Calculated properties

Compound; Space group; Case; Method; Remark; Magnetization M [μB/atom]
Ba2GdInSe5; Cmc21; -; HSEsol; in its own antiferromagnetic order; 0.0
thallium manganese indium bromide (TlMn2InBr8); #12; -; r²SCAN+U+rVV10; -; 0.0
yttrium indium nitride (Y3InN); #221; -; r2SCAN meta-GGA; -; 0.0
Co-Pt-Ni compound Co2Pt5Ni3; #12; (001) in-plane biaxial strain of +1.6%; optB88-vdW; -; 0.8
neptunium palladium silicide (NpPd2Si2); #139; -; HSE06 hybrid DFT; not the ground state; 0.9
Ce2SCl4; C2/c; -; r²SCAN+U; -; 0.3
strontium cobalt rhenium oxide (Sr4CoRe2O12); #166; -; r²SCAN+U; -; 0.0
Li3Pu3SnS8; R-3m; -; r2SCAN meta-GGA; -; 1.0